WC predicts that LaAg$_2$Al [Fm$\bar{3}$m, #225] has a conventional cell volume (Z = 4) of 342.4 Å³ and a volume per atom of 21.40 Å³.

r2SCAN meta-GGA predicts that Be$_3$SiB$_2$ [I$\bar{4}$2d, #122] has a unit cell volume (Z = 4) of 205.9 Å³.